According to VASP (PBEsol with hybrid band edges), MoTe₂ grown at 675 °C (anion share 0.1) with Nb at a doping level of 10^19.4 cm⁻³ has a log10 of the holes per cm³ of 18.83 and a supersaturation of -0.530 eV. According to G0W0 with spin-orbit coupling, rhombohedral RuCd₂H₆ (R3̄) has a computed band gap of 3.78 eV. According to r2SCAN+rVV10, rhombohedral Ba₂Ga₂Se (R3̄m) has a spin polarisation of the current, negative for the minority spin of 0.0 %, a root-mean-square Fermi velocity of 3.81 10⁵ m/s, a lowest plasma frequency of any direction of 1.22 eV, a resistivity times mean free path of 53.0 10⁻¹⁶ Ω m², a resistivity times mean free path, along the best axis of 42.3 10⁻¹⁶ Ω m² and a resistivity times mean free path, along the worst axis of 107.3 10⁻¹⁶ Ω m². At the PET-OMat-S (machine-learned potential) level, aluminum arsenide (uniaxially strained by +1% along [111], zero transverse strain) shows an energy relative to the unstrained cell of 1.005 meV/atom and a uniaxial stress, positive in tension of 1.346 GPa. At the r2SCAN+U level, Cu3Fe2CrO6 (C2/m) shows a largest atomic moment of 3.98 μB, a magnetisation of 0.00 T and a lead of parallel spins over the best other order of -19 meV per magnetic atom. According to DFT (LDA), hexagonal SrAgAs (P6₃/mmc) (remark: without LO-TO splitting) has a highest zone-center phonon of 192 cm⁻¹. At the r2SCAN+rVV10 level, monoclinic PbSnCl₄ (P2/m) shows a volume of 30.1 Å³ per atom. At the DFT-r2SCAN level, MgAuO2 (R-3m) shows a density of 8.68 g/cm³, an energy above competing phases of 99 meV/atom, a cohesive energy of 4.16 eV/atom and a states at Fermi level of 0.61 per eV per atom.